Calculated properties

When rhombohedral cesium rubidium gadolinium selenide (CsRb$_3$Gd$_4$Se$_8$) (No. 166) is calculated with HISS, the unit cell volume (hexagonal axes, 48 atoms) is 1527 Å³ and the volume per atom is 31.82 Å³.
We ran DFT-r2SCAN on triclinic CaN$_5$Na$_3$O$_7$W$_4$ (No. 1) and found that its unit cell volume (Z = 1) is 235.6 Å³.
We ran WC on tetragonal BrCd$_2$ClF$_4$Rb$_2$ (No. 107) and found that its unit cell volume is 467.0 Å³ and its number of atoms in the cell is 20.
When rhombohedral Sb$_2$Se$_2$Te (No. 166) is calculated with r2SCAN+rVV10, the unit cell volume (hexagonal axes) is 434.1 Å³, the number of atoms in the cell is 15 and the volume per atom is 28.94 Å³.
When hexagonal hafnium(IV) silicate (No. 187) is calculated with DFT-PBEsol, the unit cell volume is 275.9 Å³, the number of atoms in the cell is 12 and the volume per atom is 22.99 Å³.
We ran DFT-r2SCAN on Ni4Pt3 (R3) and found that its unit cell volume (hexagonal axes, 21 atoms) is 270.1 Å³.
When Ac4MgCr3O12 (P-1) is calculated with r2SCAN+U, the unit cell volume is 246.0 Å³ and the number of formula units Z is 1.
We ran r2SCAN+U on monoclinic zinc iron oxide (Zn$_{11}$Fe$_2$O$_{14}$) (No. 10) and found that its unit cell volume is 627.5 Å³, its number of atoms in the cell is 54 and its volume per atom is 11.62 Å³.
We ran MACE-MPA-0 (machine-learned potential) on cubic HfO2 (Fm-3m) and found that its unit cell volume is 130.5 Å³ and its number of formula units Z is 4.
We ran DFT-PBE on hexagonal AsMn$_2$Sb (No. 187) and found that its unit cell volume is 72.54 Å³ and its number of atoms in the cell is 4.
When half-Heusler TiCoSb (F-43m) is calculated with PET-OMAD-S (machine-learned potential), the unit cell volume is 196.9 Å³ and the number of formula units Z is 4.
We ran PET-OMat-S (machine-learned potential) on orthorhombic CuSnBi intermetallic (No. 70) and found that its unit cell volume (Z = 16) is 1120 Å³.
When orthorhombic zinc metagermanate (No. 38) is calculated with MACE-MPA-0 (machine-learned potential), the unit cell volume (Z = 2) is 148.5 Å³.
When hexagonal molybdenum vanadium selenide (MoVSe$_4$) (No. 187) is calculated with BEEF-vdW, the unit cell volume is 134.4 Å³ and the number of formula units Z is 1.
We ran DFT-r2SCAN on tetragonal Hf$_2$RuRh intermetallic (No. 123) and found that its unit cell volume (4 atoms) is 68.08 Å³.
When TaTe5 (Cmcm) is calculated with r2SCAN+D4, the unit cell volume (Z = 4) is 772.8 Å³.
When alpha-AlF3 (R-3c) is calculated with AM05, the unit cell volume (hexagonal axes, 24 atoms) is 274.6 Å³ and the volume per atom is 11.44 Å³.
When KLiWBr6 (P-31c) is calculated with r2SCAN+U+rVV10, the unit cell volume is 563.4 Å³ and the number of formula units Z is 2.
We ran DFT-r2SCAN on rhombohedral gallium rhodium oxide (GaRh$_3$O$_6$) (No. 146) and found that its unit cell volume (hexagonal axes) is 311.4 Å³, its number of formula units Z is 3 and its volume per atom is 10.38 Å³.
We ran DFT-PBEsol on TiTa (Pm-3m) and found that its unit cell volume is 33.66 Å³ and its number of formula units Z is 1.
We ran r2SCAN+rVV10 on triclinic rubidium scandium titanium oxide (RbScTiO$_4$) (No. 2) and found that its unit cell volume is 213.9 Å³ and its number of formula units Z is 2.
We ran DFT-r2SCAN on LaZn6 (Pnma) and found that its unit cell volume is 483.8 Å³ and its number of atoms in the cell is 28.
When inverse perovskite Ba$_3$OPb (No. 221) is calculated with RPBE, the unit cell volume (5 atoms) is 176.7 Å³.
When Ta9W5Rh2 (I4/mmm) is calculated with DFT-PBE, the unit cell volume is 543.0 Å³, the number of atoms in the cell is 32 and the volume per atom is 16.97 Å³.